a learned potential run on K2LiSb3O9 in Pnn2, pair: K Li finished: lowest energy to swap two atoms with a machine-learned force field (MLFF-optimized cells, not reoptimized by DFT) = 0.14 eV